DFT results

formula	space group	system	theory	result
LiMg2MnO4	I-4m2	-	r2SCAN+U	saturation magnetization 0.65 T; spin polarization at the Fermi level 100 %
Y2HfPt9	P4/mmm	-	r2SCAN	elastic constant C11 289 GPa; elastic constant C12 162 GPa; elastic constant C13 159 GPa; elastic constant C33 287 GPa; elastic constant C44 105 GPa; elastic constant C66 107 GPa
Cs2NaTlSb2	Ibam	-	r2SCAN+rVV10 shifted to the HSE06 gap	n(0) 3.07; optical dielectric constant 9.44; RI at 589 nm 3.75; zero-frequency electronic birefringence Δn(0) 0.343; birefringence at 589 nm 2.021; photon energy at which the direct absorption coefficient reaches 1 μm⁻¹ 1.12 eV
(110) Rh8Cu surface	I4/mmm	11.3 Å thick layer	HSEsol	computed VBM–CBM gap 0.00 eV
Gd2W2O9	P-1	at a temperature of 600 K	r2SCAN	size of cubic forces relative to harmonic forces in per cent for classical thermal motion 20; 4ph percentage of the scattering rate of heat-carrying modes 9; percentage of κ_lat carried by phonon coherences 41
Ba2NdIrO6	Fm-3m	-	r2SCAN	highest-frequency O NQR line 1.11 MHz
Ca3B2S6	C2/c	-	r2SCAN	elastic constant C44 17.4 GPa; elastic constant C55 38.0 GPa; elastic constant C66 23.1 GPa; elastic constant C15 3.7 GPa; elastic constant C25 -13.4 GPa; elastic constant C35 -0.2 GPa
Hg3Zn7Si10As20	C2	-	r2SCAN	bulk elastic modulus 74 GPa
La3Sc2Ga4	C2/m	-	r2SCAN	computed VBM–CBM gap 0.00 eV
Ba(IO3)2 (barium iodate)	C2/c	at a temperature of 300 K	r2SCAN	phonon frequency below which 50% of the heat is carried for a grain size of 100 nm 41 1/cm; phonon frequency below which 90% of the heat is carried for a grain size of 100 nm 193 1/cm
(100) Pb4CdS3Se2 surface	I4mm	4.2 Å thick layer	TASK	computed VBM–CBM gap 2.83 eV
CeCo2Ga8	Pbam	-	r2SCAN	magnetic moment 0.00 μB/atom